Simulation summary

Boltzmann equation in r2SCAN+rVV10 run on barium zinc sulfide BaZnS2 [Pnma] finished: proportion of κL due to wave-like phonon tunnelling at 300 K (Boltzmann equation, r2SCAN) = 13.15 %, ratio of maximum to minimum directional lattice thermal conductivity at 300 K from the Boltzmann transport equation with the r2SCAN functional = 1.97, worst-direction phonon thermal conductivity kph at 300 K (Boltzmann transport, r2SCAN) = 1.05 W/m-K, mean ratio of phonon line width to phonon frequency at 300 K (DFT-BTE, r2SCAN) = 4.22 %, mean κ_lat at T = 300 K obtained by solving the phonon Boltzmann equation with r2SCAN force constants = 1.41 W/m-K
DFT (r2SCAN) run on Pd2AsO4 [P-1] finished: single-crystal elastic constant C24 = 12.2 GPa, single-crystal elastic constant C25 = -3.1 GPa, single-crystal elastic constant C26 = -0.2 GPa, single-crystal elastic constant C34 = 27.2 GPa, single-crystal elastic constant C35 = -20.6 GPa, single-crystal elastic constant C36 = -4.9 GPa
hybrid DFT (HSE06) run on amorphous Zr33.33O66.67, cadmium at the zirconium position (Cd_Zr), mean value for the sites sampled (remark: this method missed its lab check; a learned potential made the glass; only 1 of 6 sites gave a value) finished: vertical transition level (-1 → 0) relative to the valence band maximum = 0.08 eV, vertical CTL (-1 → 0) depth from the CBM = 5.20 eV
DFT (r2SCAN) run on Y-Sc-Mg-Pd compound YSc2MgPd4 [R-3m] finished: plasma frequency = 5.37 eV, Fermi velocity vF (rms) = 5.91 ×10⁵ m/s, λ × ρ0 = 10.5 ×10⁻¹⁶ Ω m², minimum plasma frequency = 5.32 eV, largest intraband plasma frequency = 5.47 eV, ρλ product along the best axis = 10.3 ×10⁻¹⁶ Ω m²
r2SCAN+rVV10 run on SiAsTe3 [R-3], (10-14) surface, ending in Te over AsTe and Si finished: E_surf = 0.3 J/m2
r2SCAN+rVV10 run on lutetium chloride LuCl3 [C2/m] finished: NN Lu–Cl separation = 2.58 Å
DFT (r2SCAN) run on FeCoIrGa [F-43m] finished: wavelength of the reflectance dip = 430 nm, minimum reflectance of the dip = 47 %
DFT (r2SCAN) run on Ta-W-Mo compound TaW3Mo4 [Immm] finished: σ_abs/V for a small spherical nanoparticle in water at λ = 400–700 nm = 10 μm²/μm³, σ_abs/V for a small spherical nanoparticle in water at λ = 700–1350 nm = 4.3 μm²/μm³
r2SCAN+rVV10 shifted to the HSE06 gap run on C11H12N2OS [P-1] finished: long-wavelength index of refraction = 1.84, high-frequency dielectric constant ε∞ = 3.39, 589 nm refractive index = 1.90, zero-frequency electronic birefringence Δn(0) = 0.493, birefringence Δn at 589 nm = 0.576, Abbe number (νd) = 19
r2SCAN+rVV10 run on YScSbTe [R3m] finished: principal EFG component Vzz at the Y site = -1.86 ×10²¹ V/m², EFG asymmetry parameter η at the Y site = 0.00, principal EFG component Vzz at the Sc site = -0.15 ×10²¹ V/m², EFG asymmetry parameter η at the Sc site = 0.00, abs(CQ) for Sc = 0.802 MHz, highest Sc NQR frequency = 0.172 MHz
r2SCAN+rVV10 run on Pt2SbTe2 [P63/mmc] finished: L* value = 78, a* = -1, CIELAB b* = -4, C* = 5
r2SCAN+rVV10 run on La4BiAsSe2 [P2/m] finished: Fermi-level density of states g(EF) in the presence of SOC = 0.43 per eV per atom